Au3NbTe2Se2 in Cmm2 by r2SCAN+SOC (remark: The undoped crystal's own electrons and holes change the coefficient by 10 μV/K or more up to 10¹⁸ per cm³ at 900 K, and the second set's often at heavier doping and lower temperature too. Those values hang on the gap, and on giving electrons and holes the same relaxation time. r2SCAN usually makes a gap too narrow. HSE06 gives these bands a gap of 1.46 eV) → Seebeck tensor component S_aa at 600 K without doping 516 uV/K, Seebeck tensor component S_aa at 900 K without doping 429 uV/K, intrinsic Seebeck coefficient along the b axis at 600 K 534 uV/K, intrinsic Seebeck coefficient along the b axis at 900 K 468 uV/K, Seebeck coefficient S_c of the undoped material at 600 K 303 uV/K, Seebeck coefficient S_c of the undoped material at 900 K 318 uV/K
cubic YAgPd6O8 in #200, neutral vacancy on the palladium sublattice, supercell size: 32 atoms by HSE06 → theoretical widest gap in the density of states around E_F 0.688 eV, theoretical energy of the lowest unoccupied state relative to the highest occupied state 0.000 eV
orthorhombic Ca2HfO4 in #55 by GW (G₀W₀@r2SCAN) → theoretical E_g 6.27 eV
Sr5Zn2In in I4/mcm by r²SCAN → D(E_F) 0.62 per eV per atom